Computed values

With r2SCAN+rVV10, we obtain for cubic KNiF3(100) covered by fcc Pt(100) a minimum interfacial distance of 2.57 Å and an interface dipole Δ of 0.568 eV.
With r2SCAN+rVV10, we obtain for YGaTe2 (R-3m) a number of electrons in occupied 5p states per Te atom of 4.5 and a Te 5p-band center vs. EF (occupied states) of -3.47 eV.
With r2SCAN, we obtain for W2NbB4 (Immm, #71) an electric field gradient Vzz at Nb of 2.84 ×10²¹ V/m², a Nb quadrupolar asymmetry parameter ηQ of 0.24, an abs(CQ) for Nb of 22.0 MHz, a highest nuclear quadrupole resonance frequency of niobium of 3.65 MHz, an electric field gradient Vzz at W of 7.90 ×10²¹ V/m² and a W quadrupolar asymmetry parameter ηQ of 0.43.
Calculations on Sr2CdO3 (I4/mmm) (at 16 GPa) with MACE-MPA-0 (machine-learned potential) yield a volume per atom of 14.3 Å^3/atom.
With G0W0@r2SCAN, we obtain for La2Zr2O7 (Fd-3m) a calculated Eg^QP (G₀W₀) of 6.01 eV.
With r2SCAN+rVV10, we obtain for cubic Ge(110) covered by orthorhombic KO(110) a work of separation per unit area of 0.787 J m-2, a minimum interfacial distance of 1.91 Å and an interface dipole Δ of -3.66 eV.
With SOGGA, we obtain for Ag3Sr (P63/mmc, #194) (remark: doubtful) a density of states within about 0.2 eV of the Fermi energy of 0.330 states/eV per atom.
Calculations on Ir3Te8 (R-3) with r2SCAN+rVV10 yield a modulus of rigidity of 58.8 GPa, an elastic modulus (E) of 142 GPa, a Poisson's ratio σ of 0.21, a theoretical density of 9.85 g/cm3, a K of 80.2 GPa and a Ranganathan–Ostoja-Starzewski anisotropy index of 0.24.